DFT results

We ran r2SCAN+rVV10 on K$_{7}$NaSr$_{8}$PbSn$_{7}$HCl$_{38}$F in P1, triclinic and found that its cell volume (Z = 1) is 1675 Å³ and its volume per atom is 26.17 Å³.